Calculated properties

With DFT (r2SCAN), we obtain for Ta5TiW2 [I4/mmm, tetragonal] a colour CIELAB (L*) of 74, a colour CIELAB (a*) of 3, a colour CIELAB (b*) of -1 and a colour CIELAB (C*) of 4.
Calculations on AgIn3Sb2Te2 [P-4m2, tetragonal] with r2SCAN+rVV10 yield a rms displacement along one axis at 298 K (Ag) of 0.187 Å, a rms displacement along one axis at 298 K (In) of 0.131 Å, a rms displacement along one axis at 298 K (Sb) of 0.120 Å and a rms displacement along one axis at 298 K (Te) of 0.134 Å.